DFT results

Formula	Symmetry	Method	Magnetic moment per formula unit [μB]
BaAg2SiTe4	I-42m	HSE06	0.00